Simulation summary

| compound | space group | theory | result |
|---|---|---|---|
| TaLi$_5$O$_5$ | C2/m, no. 12 | DFT-r2SCAN | elastic modulus c$_{46}$ 10.1 GPa |
| double perovskite NbGdSr$_2$O$_6$ | - | DFT-r2SCAN | elastic modulus c$_{11}$ 229 GPa; elastic modulus c$_{12}$ 115 GPa; elastic modulus c$_{13}$ 89.7 GPa; elastic modulus c$_{22}$ 236 GPa; elastic modulus c$_{23}$ 82.4 GPa; elastic modulus c$_{33}$ 255 GPa |
| RuLa$_3$Sr | Cmmm, no. 65 | DFT-r2SCAN | elastic modulus c$_{44}$ 14.0 GPa; elastic modulus c$_{55}$ 15.1 GPa; elastic modulus c$_{66}$ 11.3 GPa |
| Hf2TaSi2 | P4/mbm | DFT-r2SCAN | elastic modulus c$_{11}$ 361 GPa; elastic modulus c$_{12}$ 87.6 GPa; elastic modulus c$_{13}$ 110 GPa; elastic modulus c$_{33}$ 255 GPa; elastic modulus c$_{44}$ 141 GPa; elastic modulus c$_{66}$ 119 GPa |
| Ba5SrAs4 | Immm | r²SCAN+rVV10 | elastic modulus c$_{11}$ 52.5 GPa; elastic modulus c$_{12}$ 18.9 GPa; elastic modulus c$_{13}$ 18.7 GPa; elastic modulus c$_{22}$ 53.4 GPa; elastic modulus c$_{23}$ 17.4 GPa; elastic modulus c$_{33}$ 44.6 GPa |
| ZnAuYb | Pnma, no. 62 | DFT-r2SCAN | elastic modulus c$_{11}$ 99.1 GPa; elastic modulus c$_{12}$ 56.1 GPa; elastic modulus c$_{13}$ 48.7 GPa; elastic modulus c$_{22}$ 120 GPa; elastic modulus c$_{23}$ 90.0 GPa; elastic modulus c$_{33}$ 108 GPa |
| Mg6In5Sb | P2/m | DFT-r2SCAN | elastic modulus c$_{46}$ -1.0 GPa |
| La$_6$AsSe$_3$S$_2$ | C2/m, no. 12 | r²SCAN+rVV10 | elastic modulus c$_{46}$ -13.6 GPa |